Q: What does r2SCAN+rVV10 give for C6H10EuN3O11P2 (C2/c)?
A: The shear modulus is 14.6 GPa, the Young's modulus is 37.9 GPa, the Poisson ratio is 0.30, the density is 2.48 g/cm³, the hydrostatic bulk modulus is 30.5 GPa and the universal anisotropy index is 3.9.

Q: What does r2SCAN+rVV10 give for SrTiO3 (110) on an InSb (110) substrate?
A: The work of separation is 0.35 J/m², the shortest distance across is 2.01 Å and the interface dipole is 0.48 eV.

Q: What does r2SCAN give for PdPtAl (P6_3/mmc, hexagonal)?
A: The permittivity at 633 nm (ε1) is -3.5 and the permittivity at 633 nm (ε2) is 20.

Task: estimate the r2SCAN result for Sr2Al2GeO7 (P2_1, monoclinic) (at 300 K).
Answer: lattice thermal conductivity (a) 3.0 W/(m K), lattice thermal conductivity (b) 3.8 W/(m K) and lattice thermal conductivity (c) 3.6 W/(m K)

Q: What does LDA give for CAuClSe (Cmcm) (-1% biaxial strain in the (010) plane)?
A: The hole mass (harmonic mean over directions) is 1.294 m_e.

Q: What does r2SCAN give for FrAlO2 (Fd-3m)?
A: The energy above hull is 0.0 meV/atom, the density is 6.80 g/cm³ and the formation energy with spin-orbit coupling is -2.698 eV/atom.

Task: estimate the r2SCAN with HSE06 band edges result for Zr-site In in HfZrO4 (Cmmm, orthorhombic) (remark: further charges may be stable).
Answer: emission width at 300 K (electron capture at charge 0) 0.68 eV

Task: estimate the r2SCAN result for BaAg2In2 (C2/c, monoclinic).
Answer: volume 28 Å³ per atom